Simulation summary

hexagonal tungsten mononitride [P6_3/mmc] was studied in GGA-PBE, where its mean density of states in a window of roughly ±0.2 eV centred on EF equals 0.681 states/eV per atom and its Fermi velocity averaged over the Fermi surface equals 4.245 10⁵ m/s.

orthorhombic RbK2FeO4 [Fmm2] (double counting: following, kelvin: 600) was studied in PBEsol+DMFT at 600 K, paramagnetic, where its max. long-lived local moment mz (DMFT, PM phase) equals 2.7 μB and its maximum DMFT instantaneous local moment √⟨m_z²⟩ equals 3.00 μB.

tetragonal KMgP [P4/nmm] was studied in r²SCANh, where its theoretical minimum direct band gap equals 2.80 eV, its crystal density equals 2.10 g/cc and its formation energy with respect to competing phases equals -170 meV/atom.

CsTl2VO4 [P21/m] was studied in r²SCAN+rVV10, where its crystal density equals 6.60 g/cc and its E_coh per atom equals 4.66 eV/atom.

Within r²SCAN+U, hexagonal AgWF8 [P6_3mc] is found to have a crystal density of 5.22 g/cc and a formation energy with respect to competing phases of 69 meV/atom.

Within PET-MAD, on a structure that it relaxed and DFT didn't, the (100) face of antifluorite diiridium phosphide is found to have a ΔE_ads of N* (MLFF energy, MLFF-optimised geometry) of 0.35 eV, a ΔE_ads of O* (MLFF energy, MLFF-optimised geometry) of 0.29 eV and a ΔE_ads(N*) − ΔE_ads(O*) (MLFF energies, MLFF-optimised structures) of 0.06 eV.

tetragonal NiIr3 [P4/mmm] was studied in PET-OMat-S (machine-learned potential), where its stiffness matrix element C44 equals 206.2 GPa, its Poisson's ratio (Voigt–Reuss–Hill average) equals 0.259, its vL (polycrystal) equals 5.177 km s⁻¹, its polycrystalline transverse sound velocity equals 2.952 km s⁻¹ and its Debye temperature ΘD from the average sound velocity equals 408.9 K.

tetragonal dimolybdenum boride [I4/mcm] was studied in r²SCAN, from the optical spectrum, where its free-carrier plasma frequency ωp equals 5.83 eV.